Computed values

Formula & Space group & Functional & Field gradient Vzz (Rh) [×10²¹ V/m²] & Field gradient's asymmetry (Rh) \\
\hline
Rh2Ir3S8 & C2/m & r2SCAN & 5.89 & 0.27 \\